NbRuPtCu in Pmmm by vdW-DF2 => volume of the unit cell (Z = 1) 63.59 Å³
Sn6GeSi3 in R3m by DFT-r2SCAN => unit cell volume (hexagonal axes) 873.4 Å³, number of atoms in the cell 30
Pb3SiGe4 in R3m by r2SCAN+SOC => unit cell volume (hexagonal axes, Z = 3) 678.5 Å³
IrCd4 in Ccce by DFT-r2SCAN => volume of the conventional unit cell (20 atoms) 472.6 Å³, volume per atom 23.63 Å³
3R-WS2 in R3m by PET-OMat-S+D3(BJ) (machine-learned potential) => cell volume V (hexagonal axes, Z = 3) 158.6 Å³
MnFeInO4 in R3m by r2SCAN+U => conventional cell volume (hexagonal axes, 21 atoms) 257.7 Å³, volume per atom 12.27 Å³
Cd3Al2Te6 in R3 by MACE-MPA-0 (machine-learned potential) => unit cell volume (hexagonal axes, 33 atoms) 1188 Å³
La7Pt3 in P6_3mc by DFT-PBE => cell volume (Z = 2) 617.2 Å³
SrAgAsS3 in Pmn2_1 by DFT-r2SCAN => volume of the unit cell 610.1 Å³, number of formula units Z 4
LaInAl2N4 in I-4 by DFT (LDA) => unit cell volume (Z = 2) 211.7 Å³, volume per atom 13.23 Å³
WAl in P-6m2 by EAM (force field) (remark: doubtful: it relaxed to a cell whose proportions differ from the given one's by over 8%) => unit-cell volume 34.82 Å³, number of formula units Z 1
Y4RuNi3 in P4/mmm by r2SCAN-L => unit cell volume (8 atoms) 154.6 Å³
Mg2ScS3 in P-3m1 by DFT-r2SCAN => unit cell volume 105.9 Å³, number of formula units Z 1
Pt2Co2GeSi3 in Pm by DFT-PBEsol => cell volume V 107.2 Å³, number of formula units Z 1
CsRu(CN)3 in R3m by r2SCAN+rVV10 => volume of the unit cell (hexagonal axes, Z = 3) 419.8 Å³, volume per atom 17.49 Å³
La4Ir4ZnPd3 in P2/m by PET-OMAD-S (machine-learned potential) => volume of the unit cell (Z = 1) 226.6 Å³
LiTaSe2 in P-6m2 by DFT-PBEsol => volume of the unit cell (Z = 1) 72.45 Å³
Ba3SnO4 in I4/mmm by optB88-vdW => cell volume (16 atoms) 325.3 Å³
Li2ZrTeO6 in R3 by DFT-PBE => unit-cell volume (hexagonal axes, 30 atoms) 331.3 Å³
huntite-type YGa3(BO3)4 by DFT-r2SCAN => unit-cell volume (hexagonal axes) 576.6 Å³, number of formula units Z 3
pyrophanite (MnTiO3) in R-3 by PET-OMat-S (machine-learned potential) => conventional cell volume (hexagonal axes, 30 atoms) 338.4 Å³
polar orthorhombic ZrO2 by DFT (LDA) => cell volume V (12 atoms) 131.4 Å³
Ga3B3P2Sb4 in Cm by DFT-PBEsol => unit-cell volume (24 atoms) 476.6 Å³, volume per atom 19.86 Å³
CdI2-type FeBr2 by DFT (LDA) => volume of the conventional unit cell 67.90 Å³, number of atoms in the cell 3
C2H8IN in C2/m by vdW-DF => unit cell volume 572.8 Å³, number of atoms in the cell 48
ordered Ga0.25Al0.75As in Amm2 by DFT-r2SCAN => unit cell volume 365.7 Å³, number of atoms in the cell 16
VMoN2 in P-6m2 by DFT-PBEsol => conventional cell volume (8 atoms) 72.90 Å³
V6Mo5Fe in Immm by DFT-r2SCAN => conventional cell volume (24 atoms) 335.3 Å³, volume per atom 13.97 Å³
SrTiO3 in R3m by MACE-MPA-0 (machine-learned potential) => unit cell volume (hexagonal axes, Z = 3) 185.6 Å³
GaAl6NAs6 in Imm2 by PET-OMAD-S+D3(BJ) (machine-learned potential) => unit cell volume (28 atoms) 556.4 Å³, volume per atom 19.87 Å³
TaH in Cccm by DFT-r2SCAN => unit-cell volume 81.60 Å³, number of formula units Z 4
SrGeSe2 in Cc by r2SCAN+rVV10 => unit cell volume (Z = 4) 458.9 Å³